{"formula": "LiFeVO4", "sg": "No. 95", "xc": "a search for hops corrected in HSE06 (with a learned potential, which alone relaxed some or all structures)", "E_m(V_Li) along the lowest-barrier path (HSE06) [eV]": 0.25}